Simulation summary

We ran r2SCAN+U on NbMnO4 (space group C2/m) (at 300 K) and found that its median free path (heat carriers) is 35 nm, its median speed (heat carriers) is 3.0 km/s and its median lifetime (heat carriers) is 9.9 ps.